First-principles data

r2SCAN predicts that Ag2 Sr1 Te2 in I4/mmm, tetragonal has a unit cell volume (Z = 2) of 279.0 Å³.

r2SCAN gives Bi2 Cu1 O5 Pb1 in P-1, triclinic a unit cell volume (18 atoms) of 316.1 Å³.